Calculated properties

Calculations on orthorhombic Rb3K3OS2 [Fmm2] with DFT-r2SCAN yield a unit cell volume of 1045 Å³, a number of formula units Z of 4 and a volume per atom of 29.03 Å³.
With DFT-r2SCAN, we obtain for Lu2Ni2Zn [Immm] a unit cell volume (Z = 2) of 172.0 Å³.
With DFT-PBEsol, we obtain for monoclinic Sn3Cd3STe5 [Cm] a volume of the unit cell of 665.4 Å³, a number of atoms in the cell of 24 and a volume per atom of 27.72 Å³.
Calculations on orthorhombic K2Rb3AuO2Te [Pmm2] with MACE-MPA-0 (machine-learned potential) yield a cell volume of 296.2 Å³ and a number of atoms in the cell of 9.
Calculations on tetragonal Ag2BeSiSe4 [I-4] with r2SCAN+rVV10 yield a cell volume (Z = 2) of 352.0 Å³.
With r2SCAN+rVV10, we obtain for monoclinic Na2ZnZrSe4 [Cm] a cell volume of 372.8 Å³ and a number of atoms in the cell of 16.
With PET-OMat-S (machine-learned potential), we obtain for tetragonal LaScAl2O6 [I-42m] a cell volume of 208.5 Å³ and a number of atoms in the cell of 20.
With r2SCAN+rVV10, we obtain for tetragonal FeGeOS [P4/nmm] a unit cell volume of 151.7 Å³, a number of atoms in the cell of 8 and a volume per atom of 18.96 Å³.
With DFT-r2SCAN, we obtain for trigonal Ir2BiO6 [P-31m] (remark: not the ground state) a cell volume of 115.3 Å³, a number of formula units Z of 1 and a volume per atom of 12.81 Å³.
With HSEsol, we obtain for tetragonal BaAg2SiTe4 [I-42m] a unit cell volume (16 atoms) of 497.1 Å³.
Calculations on orthorhombic ScTaGa2As2 [F222] with PET-MAD-S 1.6 (machine-learned potential) yield a unit-cell volume of 409.4 Å³ and a number of atoms in the cell of 24.
With r2SCAN+rVV10, we obtain for Tl3RuBr6 [P21/c] a unit cell volume of 620.6 Å³, a number of atoms in the cell of 20 and a volume per atom of 31.03 Å³.
With MACE-MPA-0 (machine-learned potential), we obtain for cubic Mn3Ga [Fm-3m] a unit cell volume of 198.6 Å³ and a number of formula units Z of 4.
Calculations on trigonal TlBiSe2 [P-3m1] with r2SCAN+rVV10 yield a cell volume (Z = 2) of 242.6 Å³ and a volume per atom of 30.32 Å³.
With DFT-r2SCAN, we obtain for tetragonal CrNiIr6 [P4/mmm] a unit-cell volume of 109.1 Å³ and a number of atoms in the cell of 8.
Calculations on Mg2GaPN4 [Pmn21] with r2SCAN+rVV10 yield a unit cell volume (Z = 2) of 174.7 Å³ and a volume per atom of 10.92 Å³.
With DFT-r2SCAN, we obtain for tetragonal MgCuGa [P4/nmm] a conventional cell volume (6 atoms) of 99.42 Å³ and a volume per atom of 16.57 Å³.
Calculations on rock-salt AgCl [Fm-3m] with PET-MAD-S 1.6+D3(BJ) (machine-learned potential) yield a unit-cell volume (8 atoms) of 167.2 Å³.
Calculations on tetragonal ScHfZnCd [P4mm] with r2SCAN+rVV10 yield a volume of the unit cell (4 atoms) of 77.70 Å³.
Calculations on Ga4AlAs2Sb3 [Cm] with DFT-HSE06 yield a unit cell volume (20 atoms) of 529.0 Å³.
Calculations on tetragonal Rh5Te [P4/nmm] with DFT-r2SCAN yield a unit cell volume of 208.6 Å³ and a number of atoms in the cell of 12.
With DFT-r2SCAN, we obtain for monoclinic Ca3CuZn3 [C2/m] a cell volume V (28 atoms) of 650.7 Å³.
Calculations on Lu3Fe2Si3 [Cmcm] with DFT-r2SCAN yield a volume of the unit cell of 557.8 Å³ and a number of formula units Z of 4.
Calculations on cubic Fe3SnC [Pm-3m] with PET-OMat-S (machine-learned potential) yield a cell volume (Z = 1) of 55.91 Å³ and a volume per atom of 11.18 Å³.